Calculated properties

formula	symmetry	system	method	electronic specific-heat coefficient γ [mJ/(mol K²)]
La<sub>2</sub>Rh<sub>3</sub>Zn	R-3m, no. 166	-	PBEsol+DMFT	7.236
Zr<sub>2</sub>VC<sub>3</sub>	P-3m1, no. 164	at the lattice parameters of Ta<sub>2</sub>VC<sub>3</sub>	PBEsol+DMFT	6.780
Ni<sub>3</sub>Te<sub>4</sub>	R-3m, no. 166	at 5 GPa	PBEsol+DMFT	14.084
RhO<sub>2</sub>	R-3m, no. 166	-	PBEsol+DMFT	10.833
A15 Mo<sub>3</sub>Sn	-	+1.6% biaxial strain in (110), no Poisson relaxation	PBEsol+DMFT	6.796
WCrN	P4/nmm, no. 129	-	PBEsol+DMFT	4.407
Ni<sub>5</sub>In	Cmmm, no. 65	(100) face, slab thickness = 3.6 Å	PBEsol+DMFT	189.24
Ru<sub>5</sub>Sn<sub>2</sub>Si	Fmmm, no. 69	at the lattice parameters of Fe<sub>5</sub>Sn<sub>2</sub>Si	PBEsol+DMFT	15.736
VPb	P2<sub>1</sub>3, no. 198	-	PBEsol+DMFT	8.886
FeCo<sub>2</sub>B<sub>4</sub>	Immm, no. 71	-	PBEsol+DMFT	20.783
CoNi<sub>2</sub>Pd	P4/mmm, no. 123	(001) biaxial strain, ε = +1%	PBEsol+DMFT	104.88
RhAgPtNiAl<sub>4</sub>	Pmmm, no. 47	-	PBEsol+DMFT	6.944
Lu<sub>2</sub>NiZn	Amm2, no. 38	-	PBEsol+DMFT	7.624
Ta<sub>2</sub>MoLi	P4/mmm, no. 123	-	PBEsol+DMFT	7.744
ZrTiAg<sub>2</sub>Cu<sub>2</sub>In<sub>2</sub>	P-4m2, no. 115	at the lattice parameters of ZrTiPd<sub>2</sub>Cu<sub>2</sub>In<sub>2</sub>	PBEsol+DMFT	9.912
Ti2FeCoSb2	R3m	-	PBEsol+DMFT	35.778
FeCuSi	Cmcm, no. 63	at 4 GPa	PBEsol+DMFT	12.378
La<sub>3</sub>CoGa<sub>3</sub>Sn<sub>2</sub>	P-62m, no. 189	(10-10) face, slab thickness = 6.4 Å	PBEsol+DMFT	14.733
BaPbTiNbO<sub>6</sub>	I4/mmm, no. 139	at 4.5 GPa	PBEsol+DMFT	8.01
Ir<sub>7</sub>Ni<sub>2</sub>	P-31m, no. 162	-	PBEsol+DMFT	27.756
V<sub>3</sub>IrNi<sub>3</sub>Si<sub>5</sub>	R3m, no. 160	-	PBEsol+DMFT	31.46
Mn3FeB4	Pm	-	PBEsol+DMFT	81.12
BaRuAs2	R-3m	-	PBEsol+DMFT	5.792
NbO2	Pa-3	-	PBEsol+DMFT	9.765
CoPdAu<sub>2</sub>Sn<sub>4</sub>	C2/m, no. 12	(100) biaxial strain, ε = -1.6%	PBEsol+DMFT	12.288
V<sub>2</sub>MoTe<sub>6</sub>	P-1, no. 2	-	PBEsol+DMFT	32.778
CoAgSn<sub>6</sub>	R-3, no. 148	-	PBEsol+DMFT	10.056
MnFe<sub>3</sub>Al<sub>2</sub>	Cmmm, no. 65	at 2 GPa	PBEsol+DMFT	71.64
TaMoSi	-	(010)-oriented slab, ~12 Å thick ({100} of the parent tetragonal lattice), outermost Ta replaced by Ti	PBEsol+DMFT	8.109
LaRu<sub>2</sub>Si<sub>2</sub>N	I4/mmm, no. 139	-	PBEsol+DMFT	3.678
WRh<sub>2</sub>Co	Ama2, no. 40	(010) face, slab thickness = 9.2 Å	PBEsol+DMFT	18.264
Cr2InB	P63/mmc	-	PBEsol+DMFT	22.220